formula; symmetry; method; spontaneous polarization [μC/cm²]; barrier height for polarisation switching, upper bound [meV per atom]; upper bound on the polar well depth [meV per atom]; upper limit on the intrinsic ferroelectric switching field E_sw [MV/cm]; total-energy difference E(nonpolar reference) − E(polar) [meV per atom]
ZnTi2O2(PO4)2; Fdd2; r²SCAN; 12.6; 49.7; 42.5; 131; 42.5